DFT results

Q: What does revTPSS give for CuCo5S8 (space group F-43m) (remark: the magnetic order is undecided)?
A: The total spin moment per formula unit is 2.00 μB.

Task: estimate the r2SCAN+U result for CrGaNiO₄ (space group P4₁22).
Answer: magnetic moment 0.00 μB/formula unit